- NbOI2 (C2): r²SCAN, static, by perturbation theory largest static nonlinear optical coefficient d for parallel polarisations 40.21 pm/V, powder-averaged static SHG coefficient 17.40 pm/V